r2SCAN+DMFT at 600 K with no U on the anions, paramagnetic, from the conductivity under 0.5 eV predicts that tetragonal ScTi$_{2}$N$_{3}$ (I4/mmm) (double counting: following, bands: r2scan, kelvin: 600, wavelength: 633) has a plasma energy of the conductivity under 0.5 eV by DMFT of 5.62 eV.